First-principles data

DFT (r2SCAN) predicts that monoclinic AgBiO<sub>2</sub> (#12) has an E<sub>f</sub> of -0.81 eV per atom.
DFT (r2SCAN) gives YRuGeH (P4/nmm) an E<sub>f</sub> of -0.73 eV per atom.
r2SCAN+rVV10 gives orthorhombic LuO(NO<sub>3</sub>) (#39) an E<sub>f</sub> of -1.82 eV per atom.
r2SCAN+rVV10 predicts that Ba2Al2Bi3 (C2/m) has an E<sub>f</sub> of -0.60 eV per atom.
r2SCAN+U predicts that monoclinic UNpO<sub>5</sub> (#15) has an E<sub>f</sub> of -3.33 eV per atom.
DFT (r2SCAN) gives trigonal CdRhNpO<sub>6</sub> (#163) an E<sub>f</sub> of -1.89 eV per atom.
hybrid DFT (HSE06) predicts that La3SnO (Pm-3m) (remark: doubtful: it includes the strain energy of another functional's geometry) has an E<sub>f</sub> of -1.63 eV per atom.
rev-vdW-DF2 gives monoclinic MoTiSe<sub>3</sub>Te (#8) an E<sub>f</sub> of -0.67 eV per atom.
hybrid DFT (HSE06) predicts that CaZnOS (P63mc) has an E<sub>f</sub> of -1.98 eV per atom.
PET-MAD-S 1.6 (machine-learned potential) predicts that Na2MgHgF6 (R3) (R3 order with 46% unlike pairs) has an E<sub>f</sub> of -2.81 eV per atom.
DFT-PBEsol gives orthorhombic La<sub>2</sub>Co<sub>4</sub>Bi<sub>3</sub>As (#38) an E<sub>f</sub> of -0.32 eV per atom.
r2SCAN+U gives monoclinic CaMn<sub>2</sub>O<sub>4</sub> (#14) an E<sub>f</sub> of -2.40 eV per atom.
r2SCAN+D3(BJ) predicts that orthorhombic LaSeCl (#59) has an E<sub>f</sub> of -2.51 eV per atom.
PET-MAD-S 1.6+D3(BJ) (machine-learned potential) predicts that rhombohedral CaZn<sub>3</sub>SeTe<sub>3</sub> (#160) has an E<sub>f</sub> of -0.89 eV per atom.
DFT (r2SCAN) gives tetragonal Sc<sub>4</sub>Bi<sub>2</sub>N (#139) an E<sub>f</sub> of -1.10 eV per atom.
DFT (r2SCAN) gives monoclinic CsNaV<sub>2</sub>O<sub>6</sub> (#15) an E<sub>f</sub> of -2.47 eV per atom.
hybrid DFT (HSE06) predicts that tetragonal InAlSb<sub>2</sub> (#122) has an E<sub>f</sub> of -0.26 eV per atom.
DFT (LDA) gives tetragonal TaRhNiCu (#119) (remark: doubtful: it includes the strain energy of another functional's geometry) an E<sub>f</sub> of -0.35 eV per atom.
r2SCAN+rVV10 gives monoclinic C<sub>4</sub>H<sub>6</sub>CuN<sub>6</sub>Na<sub>2</sub>O<sub>4</sub> (#13) an E<sub>f</sub> of -0.49 eV per atom.
DFT (r2SCAN) predicts that trigonal CoMnGaCrN<sub>4</sub> (#156) has an E<sub>f</sub> of -0.35 eV per atom.
AM05 predicts that rhombohedral V<sub>3</sub>Mo<sub>2</sub> (#166) has an E<sub>f</sub> of -0.11 eV per atom.
DFT-PBEsol gives orthorhombic Li<sub>2</sub>GeO<sub>3</sub> (#36) an E<sub>f</sub> of -2.05 eV per atom.
DFT (r2SCAN) gives tetragonal Ag<sub>5</sub>AuF<sub>8</sub> (#82) an E<sub>f</sub> of -1.17 eV per atom.
vdW-DF-C09 gives monoclinic Hf<sub>4</sub>SeS<sub>3</sub>Te<sub>4</sub> (#8) (remark: doubtful: it includes the strain energy of another functional's geometry) an E<sub>f</sub> of -1.25 eV per atom.